cubic Zr-Ru-Zn compound ZrRuZn₄ (F4̄3m) | r²SCAN | E_hull: 0.0 meV per atom | E_coh: 3.37 eV/atom | density: 8.72 g/cm³
rhombohedral Ti(SO₄)₂ (R3) | r²SCAN (remark: without LO-TO splitting) | top zone-centre optical mode: 1406 cm-1